Simulation summary

## C12H12CaN2O8 (space group P2_1/c), electron trapped by its own lattice distortion
r2SCAN+rVV10 results
trapping energy: 0.36 eV
level below conduction band: 0.93 eV
distortion energy: 0.57 eV
hopping barrier: 0.36 eV

## indium germanate (space group Fd-3m), hole self-trapping
DFT (r2SCAN) results
trapping energy: 0.65 eV
level above valence band: 2.16 eV
distortion energy: 1.51 eV

## ordered Ge0.1875Si0.8125 (space group P1), hole self-trapping
DFT (r2SCAN) results
remark: no self-trapped carrier was found
trapping energy: 0.00 eV

## Zn4O(AsO4)2 (space group P21/c), self-trapped hole
DFT (r2SCAN) results
trapping energy: 0.85 eV
level above valence band: 1.95 eV
distortion energy: 1.10 eV
hopping barrier: 0.40 eV